Calculated properties

* orthorhombic BaPdCl₄ (Pbcn): r2SCAN+rVV10 m_e*[100] 0.90 m0, electron effective mass along the b axis 1.4 m0, conduction-band effective mass along c 3.6 m0
* Pr2CuO4 (Cmce): r2SCAN+U net magnetic moment excluding 4f moments 0.00 μB per formula unit
* monoclinic Co₂Rh₃Pt₄ (C2/m): DFT (r2SCAN) volume 14 Å³ per atom
* orthorhombic Cr₂TaNbC₄ (Imma), Imma-type order, 62% pairs of dissimilar atoms: DFT (PBEsol) (remark: not the ground state) bulk modulus K 272 GPa
* wurtzite AlN (P63mc), Sc on Al's site: r2SCAN with HSE06 band edges no. of unpaired electrons for defect charge +1 1, no. of unpaired electrons for defect charge 0 0.00
* rhombohedral TlInAl₂Br₈ (R3̄): r2SCAN+rVV10 Tl-site V_zz -6.84 ×10²¹ V/m², Tl-site field-gradient asymmetry parameter 0.00, In-site V_zz 0.27 ×10²¹ V/m², In-site field-gradient asymmetry parameter 0.00, magnitude of e²qQ/h at the In site 5.11 MHz, highest In NQR frequency 0.852 MHz
* rhombohedral TlNiP₃O₉ (R3): r2SCAN+U shifted to the HSE06 gap long-wavelength index of refraction 1.63, optical dielectric constant 2.65, real part of the complex refractive index at 589 nm 1.65, birefringence Δn at long wavelengths 0.007, birefringence at 589 nm 0.008, ν_d 53
* tetragonal Sr₄Ta₃O₁₀ (I4/mmm): DFT (r2SCAN) reflection dip wavelength λ_dip 450 nm, reflectance at the dip 1 %
* monoclinic NaY(SO₄)₂ (P2₁/m), T = 300 K: DFT (r2SCAN) lattice thermal conductivity along [010] 2.3 W/(m K), lattice thermal conductivity along [001] 1.1 W/(m K)
* triclinic InSe₃ (P1), electrons: HSE06+SOC Seebeck coefficient α for a doping density of 1e+18/cm³ at 900 K -571 uV/K, Seebeck coefficient α for a doping density of 1e+19/cm³ at 900 K -375 uV/K, Seebeck coefficient α for a doping density of 1e+20/cm³ at 900 K -194 uV/K, Seebeck coefficient α for a doping density of 1e+21/cm³ at 900 K -59 uV/K
* K3Zn7InSn6Sb10 (R3c), (10-10) surface: DFT (r2SCAN) (remark: perhaps lowered by a distortion) E_surf 0.4 J m⁻²
* cubic SrLa₆Te₈ (Fm3̄m): r2SCAN+rVV10 (remark: metallic, and in good metals electrons carry most of the heat) B/G ratio 1.92, longitudinal elastic wave velocity (v_l) 3.77 km/s, sound velocity v_T (shear mode) 2.09 km/s, mean sound speed 2.33 km/s, Θ_D 210 K, amorphous limit of the lattice thermal conductivity 0.41 W/(m K)
* cubic Li₂AgSb (110)/cubic GaAs (110) interface: r2SCAN+rVV10 W_sep 0.739 J m⁻², shortest nearest-neighbor distance across the interface 2.54 Å, dipole-induced potential shift at the interface -0.432 eV
* orthorhombic Cs₈Sb₂S (Immm): r2SCAN+rVV10 ΔE_f -0.7 eV atom⁻¹
* Y2MgHfN (P4/mmm): DFT (r2SCAN) nearest-neighbour bond length d(Hf–N) 2.20 Å, nearest-neighbour bond length d(Y–N) 2.46 Å, nearest-neighbour bond length d(Y–Mg) 3.30 Å
* hexagonal VB₂ (101̄1)/face-centered cubic Au (110) interface: r2SCAN+rVV10 W_sep 2.62 J m⁻², shortest nearest-neighbor distance across the interface 2.20 Å, ΔΦ (VB₂ relative to Au) -0.288 eV
* cubic Ac₂U₂O₇ (Fd3̄m): r2SCAN+U volume 17 Å³ per atom
* CaP4 (P21/c): DFT (r2SCAN) energy above the convex hull 12 meV per atom, cohesive energy E_c 3.72 eV atom⁻¹, calculated density 2.35 g cm⁻³
* rhombohedral Mg₃WO₆ (R3̄), native O interstitial: r2SCAN with HSE06 band edges no. of unpaired electrons for defect charge +2 0.00, no. of unpaired electrons for defect charge +1 1, no. of unpaired electrons for defect charge 0 0.00, no. of unpaired electrons for defect charge -2 0.00
* zinc-blende GaSb (F-43m), Si on Sb's site next to a vacancy of Sb: DFT (r2SCAN) (remark: Si_Sb–v_Sb can rearrange into a lower defect) metastable (2+/+) defect level above the top of the valence band -0.02 eV, metastable (0/-) defect level above the top of the valence band 0.42 eV
* orthorhombic Na₂Zn₂Si₂O₇ (Ama2), electrons: HSE06+SOC highest power factor normalised by the relaxation time at 300 K 2.8 ×10¹⁰ W/(m K² s), highest power factor normalised by the relaxation time at 600 K 7.9 ×10¹⁰ W/(m K² s), highest power factor normalised by the relaxation time at 900 K 14 ×10¹⁰ W/(m K² s)
* tetragonal Ag₂CuSbS₄(112) surface (I4̄2m): DFT (r2SCAN) E_surf 0.3 J m⁻²
* monoclinic Na₂ZrGeTe₄ (P2/m): r2SCAN+rVV10 electron effective mass along the b axis 0.19 m0, [101]-direction electron mass 0.81 m0, effective electron mass at 2° to the [101̄] direction 13 m0
* orthorhombic ScGaS₃ (Pnma): DFT (r2SCAN) optical dielectric constant 5.45, lattice contribution to the static dielectric constant 4.68, index of refraction (n) 2.33, birefringence magnitude 0.217, normal-incidence reflectivity from ε_∞ 0.160, high-frequency polarizability α_∞ 16.5 Å³ per formula unit
* orthorhombic CsGdCoO₃ (Cmcm): r2SCAN+U modulus of rigidity (G) 25 GPa, Young's modulus 65 GPa
* triclinic Li₈CuTa₇O₂₄ (P1): DFT (r2SCAN) (remark: the magnetic order is undecided) highest magnetic moment on any atom 0.63 Bohr magnetons, μ_0M_s 0.06 T, E(lowest non-FM order) − E(FM) 0.0 meV per magnetic atom
* tetragonal MgZr₄N₅ (I4/m): PET-OMat-S (machine-learned potential) volume 12 Å³ per atom
* trigonal Hg₂Cd₂SeTe₃ (P3m1): DFT (PBEsol) Hill-averaged shear modulus G_H 13.33 GPa, VRH Young's modulus 36.24 GPa, single-crystal elastic constant C11 61.48 GPa, single-crystal elastic constant C12 36.36 GPa, single-crystal elastic constant C13 29.30 GPa, single-crystal elastic constant C33 72.98 GPa
* monoclinic Y₂RuGeSi (C2/m): DFT (r2SCAN) Y 4d partial density of states at the Fermi level per eV per Y atom 0.65, Ru 4d partial density of states at the Fermi level per eV per Ru atom 0.59, Ge 4s partial density of states at the Fermi level per eV per Ge atom 0.019, Ge 4p partial density of states at the Fermi level per eV per Ge atom 0.21, Si 3p partial density of states at the Fermi level per eV per Si atom 0.16
* AgAlSnTe4 (I-4): DFT (r2SCAN) ordinary refractive index 3.089, refractive index n_c (E ∥ c) 3.129
* tetragonal Mg₂PdPt (I4/mmm): DFT (r2SCAN) interband part of Im ε(ω) at a photon energy of 0.5 eV 41, interband part of Im ε(ω) at a photon energy of 0.75 eV 37, interband part of Im ε(ω) at a photon energy of 1 eV 30, interband part of Im ε(ω) at a photon energy of 1.25 eV 22, interband part of Im ε(ω) at a photon energy of 1.5 eV 16, interband part of Im ε(ω) at a photon energy of 2 eV 12
* orthorhombic Ru₂Si₃(110) surface (Pbcn), top layer Si, then Si and Si: DFT (r2SCAN) work function 4.8 eV